Task: estimate the r2SCAN result for VPdSi (space group Pnma).
Answer: resistivity × MFP, worst axis 194 ×10⁻¹⁶ Ω m²